{"compound": "glassy La0.61Zr0.39O1.695", "method": "r²SCAN+rVV10", "remark": "a learned potential made the glass", "minimum thermal conductivity κ_min at 300 K from the Cahill model [W/m-K]": 0.83, "high-temperature minimum thermal conductivity (Cahill model) [W/m-K]": 0.92, "vL [km/s]": 5.00, "shear sound velocity [km/s]": 2.54}
{"compound": "glassy Nb0.54Hf0.46O2.27", "method": "r²SCAN+rVV10", "remark": "a learned potential made the glass", "minimum thermal conductivity κ_min at 300 K from the Cahill model [W/m-K]": 0.87, "high-temperature minimum thermal conductivity (Cahill model) [W/m-K]": 0.95, "vL [km/s]": 4.63, "shear sound velocity [km/s]": 2.51}
{"compound": "glassy Ge0.34Sb0.13Te0.23Se0.3", "method": "r²SCAN+rVV10", "remark": "a learned potential made the glass; its conductivities tend to be high", "minimum thermal conductivity κ_min at 300 K from the Cahill model [W/m-K]": 0.29, "high-temperature minimum thermal conductivity (Cahill model) [W/m-K]": 0.30, "vL [km/s]": 2.48, "shear sound velocity [km/s]": 1.36}
{"compound": "glassy Sb0.44S0.56", "method": "r²SCAN+rVV10", "remark": "a learned potential made the glass; its conductivities tend to be high", "minimum thermal conductivity κ_min at 300 K from the Cahill model [W/m-K]": 0.31, "high-temperature minimum thermal conductivity (Cahill model) [W/m-K]": 0.31, "vL [km/s]": 2.47, "shear sound velocity [km/s]": 1.36}
{"compound": "glassy H-N-Si-B (31 at.% N, 30 at.% Si and 7 at.% B, balance H, 2.419 g/cc)", "method": "r²SCAN+rVV10", "remark": "a learned potential made the glass", "minimum thermal conductivity κ_min at 300 K from the Cahill model [W/m-K]": 1.6, "high-temperature minimum thermal conductivity (Cahill model) [W/m-K]": 2.2, "vL [km/s]": 8.43, "shear sound velocity [km/s]": 4.82}